{"formula": "hexagonal V5P3N(10-12)", "sg": "P6_3/mcm, hexagonal", "xc": "r2SCAN", "WF [eV]": 4.1}
{"formula": "rhombohedral CuO2 (copper peroxide)", "sg": "R-3m, rhombohedral", "case": "2D sheet, 4L", "xc": "r2SCAN+D4", "WF [eV]": 7.9}
{"formula": "tetragonal Sr2Ti2As2OF2(1 0 1)", "sg": "I4/mmm, tetragonal", "case": "terminated by F over Sr", "xc": "r2SCAN", "WF [eV]": 2.0}
{"formula": "monoclinic Ge2AsS2(2 0 -1)", "sg": "C2/m, monoclinic", "case": "terminated by S over As", "xc": "r2SCAN+rVV10", "WF [eV]": 5.3}